Computed values

- Au2HgF8 in P4/mcc, #124, free holes: r²SCAN+SOC highest power factor over relaxation time (300 K) 11 ×10¹⁰ W/(m K² s), highest power factor over relaxation time (600 K) 17 ×10¹⁰ W/(m K² s), highest power factor over relaxation time (900 K) 17 ×10¹⁰ W/(m K² s)
- F-43m GaN(110) on F-43m GaAs(110): r²SCAN+rVV10 with dielectric-dependent hybrid r²SCAN band edges (remark: this method missed its lab check) valence offset (film less substrate) -1.93 eV, conduction offset (film less substrate) 0.20 eV; vs observed: the interface of GaAs with GaN (cubic): conduction band offset 0.9 eV (GaN's edge is the higher, film, approximate, from thermionic fit to SIS diode data, temperature-dependent I-V); the interface of GaN with GaAs (cubic): valence band offset 1.84 eV (in size)
- C4H12Cl3CuN2 in C2/c, #15: r²SCAN+rVV10 formation energy -0.40 eV/atom
- CaMn2Bi2 in P21/m, (100) surface, ending in Ca over 2 Bi, from the bulk band edges: DFT (r2SCAN) surface ionization energy 1.92 eV
- ordered AlP0.8Sb0.2 in R3m, #160: DFT (PBEsol) lowest optical phonon at the zone centre (negative if imaginary) 47.41 cm⁻¹
- Na2RbGe17 in Fd-3m, #227: DFT (r2SCAN) permittivity at 633 nm (ε1) 13, permittivity at 633 nm (ε2) 2.8
- BaIn in Cmcm: DFT (r2SCAN) mean Bader charge (Ba) 1.06 e, mean Bader charge (In) -1.06 e
- SnInCa2N in P4/mmm, #123: hybrid DFT (HSE06) calculated band gap with spin-orbit coupling 0.00 eV
- PdAsSe4 in P2/m, #10: r²SCAN+rVV10 resistivity times mean free path along worst axis 32.1 ×10⁻¹⁶ Ω m²
- NiCa4Se5 in R-3m, #166: DFT (PBEsol) mean electron effective mass 1.67 m_e
- Mo4Nd2O15 in P-1, #2: DFT (r2SCAN) (remark: 4f levels left out) energy above hull 11 meV/atom, density 4.67 g/cm³
- Ho3LiGe2O8F2 in C2/c, #15, Mg substituting for Li (Mg(Li)): r²SCAN with HSE06 band edges unpaired electrons (charge +1) 0.00, unpaired electrons (charge 0) 1, unpaired electrons (charge -1) 0.00
- Ba6Te5S in C2/m, at 300 K: r²SCAN+rVV10 cubic forces at classical thermal displacements percent of harmonic 20, four phonon percent of heat carrying phonons scattering 11, tunnelling percent of conductivity 7
- NaLiAg2Sr2S4 in Cm: DFT (r2SCAN) hole mass (harmonic mean over directions) 0.611 m_e, highest zone-centre vibration of the computed cell 307.4 cm⁻¹, energy of mixing from NaLi3Sr2S4 and NaAg3Sr2S4 in the Cm structure -4.715 meV/atom
- NaNi(CO3)2 in R-3: r²SCAN+U net magnetic moment 0.10 μB/atom
- ZnMnFe4O8 in F-43m, start: r²SCAN: G0W0@r²SCAN band gap by G0W0 from r2SCAN 1.71 eV, least direct gap within one spin by G0W0 from r2SCAN 1.71 eV, splitting of the conduction edge between the spins by G0W0 from r2SCAN 1.78 eV, splitting of the valence edge between the spins by G0W0 from r2SCAN 0.27 eV
- SnNa3Si3O9F in C2/m, #12: DFT (r2SCAN) mean phonon frequency (Na) 195 cm-1, mean phonon frequency (Sn) 215 cm-1, mean phonon frequency (Si) 601 cm-1, mean phonon frequency (O) 509 cm-1, mean phonon frequency (F) 245 cm-1
- Ag2Mg9Ca3 in Immm, #71: DFT (r2SCAN) states at the Fermi level 0.53 per eV per atom
- Ba2AsS3I in Pnma, #62: r²SCAN+rVV10 formation energy -1.68 eV/atom
- ordered W0.5Mo0.5O3 in P21/c, #14: r²SCAN+U formation energy -2.05 eV/atom
- In4Co2Sc5 in Pbam, #55: DFT (r2SCAN) formation energy -0.49 eV/atom
- PbNaBr2Cl in Cmcm, #63: r²SCAN+rVV10 hole mass (along c) 2.0 m_e, hole mass (along a) 3.7 m_e, hole mass (along b) 4.5 m_e
- GaInCuAgTe4 in I-4, #82, vacancy on the In sublattice (V(In)), in the growth that favours it most: r²SCAN+rVV10 with HSE06 band edges formation energy with Fermi level at valence band top (charge 0) 2.17 eV, formation energy with Fermi level at valence band top (charge -1) 2.19 eV, formation energy with Fermi level at valence band top (charge -2) 2.45 eV, formation energy with Fermi level at valence band top (charge -3) 2.99 eV
- IrNiTa in C2/m, #12: DFT (r2SCAN) permittivity at 633 nm (ε1) 5.8, permittivity at 633 nm (ε2) 24
- cadmium telluride in P6422, #181, I substituting for Te (I(Te)): r²SCAN+rVV10 with HSE06 band edges transition level above valence band (+1/0) 0.92 eV, transition level below conduction band (+1/0) 0.00 eV; vs observed: CdTe (F-43m): defect level below the conduction band 14.8 meV, or 0.0148 eV (for I, donor, Te site, Hall effect), defect level below the conduction band 14 meV (for I, donor, Te site, photoluminescence)
- chromium oxyhydroxide in Pmn21, #31: r²SCAN+U (remark: without LO-TO splitting) highest zone-center phonon frequency 2439 cm-1
- HfO2 in Pca21, Ni on Hf's site: hybrid DFT (HSE06) emission width at 300 K (electron capture at charge -1) 0.73 eV
- Ac2TeSe2 in P-3m1: r²SCAN+rVV10 shifted to the HSE06 gap refractive index at 589 nm (across c) 2.71, refractive index at 589 nm (along c) 2.67
- WCa2O5 in P21/c, #14, free holes: HSE06+SOC Seebeck coefficient at 600 K (doping 1e+18 per cm³) 749 μV/K, Seebeck coefficient at 600 K (doping 1e+19 per cm³) 551 μV/K, Seebeck coefficient at 600 K (doping 1e+20 per cm³) 354 μV/K, Seebeck coefficient at 600 K (doping 1e+21 per cm³) 168 μV/K
- LiMgH3 in R3c: hybrid DFT (HSE06) calculated band gap 5.14 eV
- I41/amd Sn(100) on Pm-3m TbZn(110), fit 2: r²SCAN+rVV10 work of separation 2.05 J/m², shortest distance across 2.89 Å, contact potential 0.331 eV
- ordered Cs1.5Li0.5Mo3Se4 in P-1, #2: DFT (r2SCAN) net magnetic moment 0.00 μB/atom